DFT-r2SCAN predicts that BeO (space group F-43m) (at 600 K) has a size of cubic forces relative to harmonic forces in per cent for classical thermal motion of 17, a four-phonon scattering as a percentage of all scattering of heat-carrying phonons of 15 and a coherence contribution to lattice thermal conductivity in percent of 0.00.
DFT-r2SCAN predicts that Ba$_{3}$Te$_{2}$O$_{9}$ (space group P6$_{3}$/mmc, hexagonal) (T = 600 K) has a size of cubic forces relative to harmonic forces in per cent for classical thermal motion of 20, a four-phonon scattering as a percentage of all scattering of heat-carrying phonons of 17 and a coherence contribution to lattice thermal conductivity in percent of 31.
r2SCAN+U gives low-temperature 4H-strontium manganese trioxide (T = 300 K) a size of cubic forces relative to harmonic forces in per cent for classical thermal motion of 14, a four-phonon scattering as a percentage of all scattering of heat-carrying phonons of 12 and a coherence contribution to lattice thermal conductivity in percent of 19.
r2SCAN+U gives GaMoO$_{4}$ (space group I4$_{1}$md, tetragonal) (T = 300 K) a size of cubic forces relative to harmonic forces in per cent for classical thermal motion of 14, a four-phonon scattering as a percentage of all scattering of heat-carrying phonons of 4 and a coherence contribution to lattice thermal conductivity in percent of 4.
DFT-r2SCAN gives diiridium trisulfide (space group Pbcn, orthorhombic) (T = 600 K) a size of cubic forces relative to harmonic forces in per cent for classical thermal motion of 14, a four-phonon scattering as a percentage of all scattering of heat-carrying phonons of 6 and a coherence contribution to lattice thermal conductivity in percent of 2.
DFT-r2SCAN gives monoclinic HfO2 (space group P21/c) (at 600 K) a size of cubic forces relative to harmonic forces in per cent for classical thermal motion of 17, a four-phonon scattering as a percentage of all scattering of heat-carrying phonons of 7 and a coherence contribution to lattice thermal conductivity in percent of 10.
DFT-r2SCAN gives HfZrTiPd$_{4}$As$_{4}$ (space group Pm, monoclinic) (T = 600 K) a size of cubic forces relative to harmonic forces in per cent for classical thermal motion of 27, a four-phonon scattering as a percentage of all scattering of heat-carrying phonons of 8 and a coherence contribution to lattice thermal conductivity in percent of 12.
DFT-r2SCAN gives Al$_{4}$GeO$_{8}$ (space group C2/m, monoclinic) (T = 600 K) a size of cubic forces relative to harmonic forces in per cent for classical thermal motion of 17, a four-phonon scattering as a percentage of all scattering of heat-carrying phonons of 6 and a coherence contribution to lattice thermal conductivity in percent of 8.
DFT-r2SCAN predicts that vysotskite (palladium monosulfide) (space group P4$_{2}$/m, tetragonal) (T = 600 K) has a size of cubic forces relative to harmonic forces in per cent for classical thermal motion of 21, a four-phonon scattering as a percentage of all scattering of heat-carrying phonons of 21 and a coherence contribution to lattice thermal conductivity in percent of 2.
DFT-r2SCAN predicts that breathing pyrochlore CuInCr$_{4}$S$_{8}$ (T = 600 K) has a size of cubic forces relative to harmonic forces in per cent for classical thermal motion of 24, a four-phonon scattering as a percentage of all scattering of heat-carrying phonons of 15 and a coherence contribution to lattice thermal conductivity in percent of 5.
r2SCAN+rVV10 gives tungsten sulfide selenide (space group P$\bar{3}$m1, trigonal) (T = 300 K) a size of cubic forces relative to harmonic forces in per cent for classical thermal motion of 11, a four-phonon scattering as a percentage of all scattering of heat-carrying phonons of 2 and a coherence contribution to lattice thermal conductivity in percent of 0.00.
DFT-r2SCAN predicts that Gd5Ru2O12 (space group C2/m) (at 600 K) has a size of cubic forces relative to harmonic forces in per cent for classical thermal motion of 21, a four-phonon scattering as a percentage of all scattering of heat-carrying phonons of 6 and a coherence contribution to lattice thermal conductivity in percent of 12.
DFT-r2SCAN gives AgSb$_{5}$O$_{13}$ (space group Cmcm, orthorhombic) (T = 300 K) a size of cubic forces relative to harmonic forces in per cent for classical thermal motion of 14, a four-phonon scattering as a percentage of all scattering of heat-carrying phonons of 17 and a coherence contribution to lattice thermal conductivity in percent of 14.
r2SCAN+rVV10 gives TlV$_{3}$O$_{6}$(SeO$_{3}$)$_{2}$ (space group P6$_{3}$, hexagonal) (T = 300 K) a size of cubic forces relative to harmonic forces in per cent for classical thermal motion of 14, a four-phonon scattering as a percentage of all scattering of heat-carrying phonons of 10 and a coherence contribution to lattice thermal conductivity in percent of 33.
r2SCAN+U gives AgNiF$_{6}$ (space group P2$_{1}$/c, monoclinic) (T = 300 K) a size of cubic forces relative to harmonic forces in per cent for classical thermal motion of 20, a four-phonon scattering as a percentage of all scattering of heat-carrying phonons of 7 and a coherence contribution to lattice thermal conductivity in percent of 7.
r2SCAN+U predicts that MnP2O7 (space group P-1) (at 300 K) has a size of cubic forces relative to harmonic forces in per cent for classical thermal motion of 13, a four-phonon scattering as a percentage of all scattering of heat-carrying phonons of 19 and a coherence contribution to lattice thermal conductivity in percent of 5.
r2SCAN+rVV10 gives TlGaTe2 (space group I4/mcm) (at 300 K) a size of cubic forces relative to harmonic forces in per cent for classical thermal motion of 21, a four-phonon scattering as a percentage of all scattering of heat-carrying phonons of 27 and a coherence contribution to lattice thermal conductivity in percent of 10.
DFT-r2SCAN gives Zr$_{2}$InN MAX phase (T = 600 K) a size of cubic forces relative to harmonic forces in per cent for classical thermal motion of 19, a four-phonon scattering as a percentage of all scattering of heat-carrying phonons of 11 and a coherence contribution to lattice thermal conductivity in percent of 1.
DFT-r2SCAN predicts that Ru3IrO8 (space group Immm) (at 600 K) has a size of cubic forces relative to harmonic forces in per cent for classical thermal motion of 17, a four-phonon scattering as a percentage of all scattering of heat-carrying phonons of 6 and a coherence contribution to lattice thermal conductivity in percent of 1.
DFT-r2SCAN gives stannite copper cobalt tin selenide (T = 300 K) a size of cubic forces relative to harmonic forces in per cent for classical thermal motion of 22, a four-phonon scattering as a percentage of all scattering of heat-carrying phonons of 15 and a coherence contribution to lattice thermal conductivity in percent of 2.
DFT-r2SCAN predicts that karrooite (magnesium dititanate) (T = 600 K) has a size of cubic forces relative to harmonic forces in per cent for classical thermal motion of 19, a four-phonon scattering as a percentage of all scattering of heat-carrying phonons of 14 and a coherence contribution to lattice thermal conductivity in percent of 21.
DFT-r2SCAN gives BeAs2 (space group P21/c) (at 600 K) a size of cubic forces relative to harmonic forces in per cent for classical thermal motion of 20, a four-phonon scattering as a percentage of all scattering of heat-carrying phonons of 12 and a coherence contribution to lattice thermal conductivity in percent of 1.
DFT-r2SCAN gives Zr$_{3}$Pd$_{3}$Sb$_{4}$ (space group I$\bar{4}$3d, cubic) (T = 300 K) a size of cubic forces relative to harmonic forces in per cent for classical thermal motion of 18, a four-phonon scattering as a percentage of all scattering of heat-carrying phonons of 5 and a coherence contribution to lattice thermal conductivity in percent of 10.
DFT-r2SCAN gives RbIn(SeO4)2 (space group R-3) (at 300 K) a size of cubic forces relative to harmonic forces in per cent for classical thermal motion of 16.